Q: What does PET-OMat-S (machine-learned potential) give for Al2InPSb2 (Imm2, orthorhombic)?
A: The volume of the unit cell (Z = 2) is 343.5 Å³.

Q: What does DFT-PBEsol give for AgPt2Cu (Pmmm)?
A: The volume of the unit cell (4 atoms) is 58.23 Å³.

Task: estimate the r²SCAN+rVV10 result for Mo3KS3 (P63/m, hexagonal).
Answer: volume of the unit cell (Z = 2) 289.7 Å³

Q: What does BEEF-vdW give for Ti2Al3Pt3 (R-3m)?
A: The volume of the unit cell (hexagonal axes) is 749.6 Å³ and the number of formula units Z is 6.

Q: What does r²SCAN+rVV10 give for SbPOF8 (P21/c)?
A: The volume of the unit cell (44 atoms) is 619.1 Å³.

Task: estimate the HSEsol result for Mg4Nb2O9 (P-3c1).
Answer: volume of the unit cell (Z = 2) 315.3 Å³

Task: estimate the DFT-PBE result for KO3Br (R3m, rhombohedral).
Answer: volume of the unit cell (hexagonal axes, 15 atoms) 281.1 Å³

Q: What does DFT (r2SCAN) give for InGaAsSb (P4/mmm)?
A: The volume of the unit cell (4 atoms) is 94.53 Å³.

Task: estimate the DFT-PBEsol result for SnPdMgLi (F-43m, cubic).
Answer: volume of the unit cell (Z = 4) 265.9 Å³ and volume per atom 16.62 Å³

Q: What does DFT-PBEsol give for Au8VNb (Cmmm, orthorhombic)?
A: The volume of the unit cell (20 atoms) is 332.1 Å³ and the volume per atom is 16.61 Å³.

Task: estimate the DFT (r2SCAN) result for Al4N3P (P3m1).
Answer: volume of the unit cell (8 atoms) 99.78 Å³

Q: What does DFT (r2SCAN) give for PdLiKCl6 (P312, trigonal)?
A: The volume of the unit cell is 240.8 Å³ and the number of formula units Z is 1.

Task: estimate the DFT (r2SCAN) result for Mo3Ta4 (C2/m, monoclinic).
Answer: volume of the unit cell 236.7 Å³ and number of formula units Z 2

Task: estimate the DFT-PBE result for MgSiNi3 (Pm-3m, cubic).
Answer: volume of the unit cell (5 atoms) 75.79 Å³

Task: estimate the HISS result for TiNiCuAl (P-6m2).
Answer: volume of the unit cell (8 atoms) 106.7 Å³

Task: estimate the r²SCAN+rVV10 result for WMo7Se16 (Cm).
Answer: volume of the unit cell (48 atoms) 991.7 Å³

Task: estimate the DFT (LDA) result for CuCoP (F-43m, cubic).
Answer: volume of the unit cell 140.8 Å³ and number of atoms in the cell 12

Q: What does r²SCAN+U give for ZnCoCr4O8 (F-43m)?
A: The volume of the unit cell (56 atoms) is 579.6 Å³ and the volume per atom is 10.35 Å³.

Task: estimate the WC result for AlBN2 (P-4m2, tetragonal).
Answer: volume of the unit cell 32.31 Å³ and number of formula units Z 1

Q: What does DFT (r2SCAN) give for ordered CdTe0.375Se0.5S0.125 (Cm, monoclinic)?
A: The volume of the unit cell (32 atoms) is 983.2 Å³ and the volume per atom is 30.73 Å³.

Task: estimate the DFT (r2SCAN) result for Mg2Pt3In (P-3m1).
Answer: volume of the unit cell (6 atoms) 97.74 Å³

Q: What does DFT (r2SCAN) give for ScCeGe (I4/mmm, tetragonal)?
A: The volume of the unit cell (Z = 4) is 302.6 Å³ and the volume per atom is 25.22 Å³.

Q: What does DFT (r2SCAN) give for Au2PtMn (P4/mmm, tetragonal)?
A: The volume of the unit cell (Z = 1) is 64.84 Å³ and the volume per atom is 16.21 Å³.

Task: estimate the DFT (r2SCAN) result for Nb3Ni4Sb4 (P-43m).
Answer: volume of the unit cell (11 atoms) 208.8 Å³

Q: What does DFT (r2SCAN) give for InAlIr6V4 (I4/mmm, tetragonal)?
A: The volume of the unit cell is 340.3 Å³ and the number of formula units Z is 2.

Q: What does hybrid DFT (HSE06) give for Hf2ON2 (P3m1)?
A: The volume of the unit cell is 57.70 Å³ and the number of formula units Z is 1.

Q: What does DFT-PBEsol give for Al2In2N3P (P3m1, trigonal)?
A: The volume of the unit cell is 117.5 Å³ and the number of formula units Z is 1.

Q: What does DFT (r2SCAN) give for CGeSi3 (Imm2, orthorhombic)?
A: The volume of the unit cell (Z = 4) is 318.3 Å³ and the volume per atom is 15.92 Å³.

Q: What does DFT (LDA) give for ordered Ba0.5Sr0.5HfO3 (P4/mmm, tetragonal)?
A: The volume of the unit cell is 137.3 Å³ and the number of atoms in the cell is 10.

Task: estimate the DFT (r2SCAN) result for CdCS3 (R-3c, rhombohedral).
Answer: volume of the unit cell (hexagonal axes, 30 atoms) 606.2 Å³ and volume per atom 20.21 Å³

Task: estimate the r²SCAN+D3(BJ) result for GeH3Cl (Cmc21, orthorhombic).
Answer: volume of the unit cell (20 atoms) 312.2 Å³

Task: estimate the DFT (r2SCAN) result for Pd2BaSb2 (I4/mmm, tetragonal).
Answer: volume of the unit cell 249.9 Å³ and number of atoms in the cell 10